Crystal & Space group & Method & Result \\
\hline
Mo2Ir5Pt & Amm2 & r²SCAN & elastic constant (C11) 650 GPa; elastic constant (C12) 210 GPa; elastic constant (C13) 228 GPa; elastic constant (C22) 612 GPa; elastic constant (C23) 216 GPa; elastic constant (C33) 595 GPa \\
Sc2Pt9Sb & P4/mmm, #123 & r²SCAN & elastic constant (C11) 299 GPa; elastic constant (C12) 180 GPa; elastic constant (C13) 173 GPa; elastic constant (C33) 289 GPa; elastic constant (C44) 81.7 GPa; elastic constant (C66) 102 GPa \\
V10Os & C2/m, #12 & PBEsol & lowest optical phonon at the zone centre (negative if imaginary) 154.7 cm⁻¹ \\
K2PmDySe4 & P2/m, #10 & r2SCAN+rVV10 shifted to the HSE06 gap & refractive index at 589 nm (perpendicular to the ab plane) 2.32; refractive index at 589 nm (along b) 2.51; refractive index at 589 nm (along a) 2.51 \\